Computed values

2H-MoS2 (P63/mmc), W on Mo's site next to a vacancy of Mo
functional: HSE06
pairing energy (> 0 is attractive) for W_Mo⁰ + V_Mo⁰ ⇌ (W_Mo–V_Mo)⁰: -0.11 eV
pairing energy (> 0 is attractive) for W_Mo⁰ + V_Mo⁻¹ ⇌ (W_Mo–V_Mo)⁻¹: -0.12 eV
pairing energy (> 0 is attractive) for W_Mo⁰ + V_Mo⁻² ⇌ (W_Mo–V_Mo)⁻²: -0.04 eV

monoclinic ZrO2 (P21/c), Ca on Zr's site next to Ga on Zr's site
functional: PBE0
remark: the host may rearrange around Ca_Zr–Ga_Zr(0); the host may rearrange around Ca_Zr(0); a level of Ca_Zr–Ga_Zr may be missing
pairing energy (> 0 is attractive) for Ca_Zr⁰ + Ga_Zr⁰ ⇌ (Ca_Zr–Ga_Zr)⁰: 1.05 eV

MgO (Fm-3m), B on Mg's site next to a vacancy of Mg
functional: HSE06
pairing energy (> 0 is attractive) for B_Mg⁺¹ + V_Mg⁺¹ ⇌ (B_Mg–V_Mg)⁺²: 0.73 eV
pairing energy (> 0 is attractive) for B_Mg⁺¹ + V_Mg⁰ ⇌ (B_Mg–V_Mg)⁺¹: 1.04 eV
pairing energy (> 0 is attractive) for B_Mg⁺¹ + V_Mg⁻¹ ⇌ (B_Mg–V_Mg)⁰: 1.46 eV
pairing energy (> 0 is attractive) for B_Mg⁺¹ + V_Mg⁻² ⇌ (B_Mg–V_Mg)⁻¹: 1.87 eV

zinc-blende CdTe (F-43m), V_Te-As_Te pair
functional: HSE06
remark: the host may rearrange around As_Te–v_Te(-1)
pairing energy (> 0 is attractive) for As_Te⁻¹ + V_Te⁰ ⇌ (As_Te–V_Te)⁻¹: 0.19 eV

rutile GeO2 (P42/mnm), N on O's site next to interstitial H
functional: HSE06
pairing energy (> 0 is attractive) for N_O⁰ + Hᵢ⁺¹ ⇌ (N_O–Hᵢ)⁺¹: 0.08 eV
pairing energy (> 0 is attractive) for N_O⁻¹ + Hᵢ⁺¹ ⇌ (N_O–Hᵢ)⁰: 1.93 eV

ZnGaInO₄ (P2/m), V_Zn-V_Zn pair, ordered alloy structure
functional: r2SCAN
remark: v_Zn–v_Zn(-4) may not be converged; v_Zn–v_Zn can rearrange into a lower defect
pairing energy (> 0 is attractive) for V_Zn⁻² + V_Zn⁻² ⇌ (V_Zn–V_Zn)⁻⁴: -1.32 eV

4H-SiC, B_C-B_C pair
functional: HSE06
pairing energy (> 0 is attractive) for E_F at the VBM: 0.84 eV
pairing energy (> 0 is attractive) for E_F at midgap: -0.46 eV
pairing energy (> 0 is attractive) for E_F at the CBM: -0.47 eV
pairing energy (> 0 is attractive) for neutral pair from neutral constituents: 1.01 eV

bixbyite In2O3 (Ia-3), Mg on In's site next to a vacancy of In
functional: r2SCAN
remark: the host may rearrange around v_In(+1)
pairing energy (> 0 is attractive) for Mg_In⁻¹ + V_In⁺¹ ⇌ (Mg_In–V_In)⁰: 0.93 eV

CaF₂ (Fm-3m), Hᵢ-V_Ca pair
functional: r2SCAN
remark: v_Ca–H_i(-3) may not be converged
pairing energy (> 0 is attractive) for V_Ca⁻² + Hᵢ⁻¹ ⇌ (V_Ca–Hᵢ)⁻³: -0.76 eV

sinoite (Si₂N₂O), Hᵢ-B_Si pair
functional: HSE06
remark: B_Si–H_i(-2) is lower with its parts further apart
pairing energy (> 0 is attractive) for E_F at the CBM: -0.68 eV

wurtzite GaN, V_Ga-Zn_Ga pair
functional: HSE06
remark: Zn_Ga–v_Ga can rearrange into a lower defect
pairing energy (> 0 is attractive) for Zn_Ga⁻¹ + V_Ga⁰ ⇌ (Zn_Ga–V_Ga)⁻¹: 0.09 eV
pairing energy (> 0 is attractive) for Zn_Ga⁻¹ + V_Ga⁻¹ ⇌ (Zn_Ga–V_Ga)⁻²: -0.16 eV
pairing energy (> 0 is attractive) for Zn_Ga⁻¹ + V_Ga⁻² ⇌ (Zn_Ga–V_Ga)⁻³: -0.53 eV

2H-WSe₂, V_W-Ta_W pair
functional: r2SCAN
remark: Ta_W–v_W(-3) may not be converged
pairing energy (> 0 is attractive) for Ta_W⁻¹ + V_W⁻² ⇌ (Ta_W–V_W)⁻³: -0.42 eV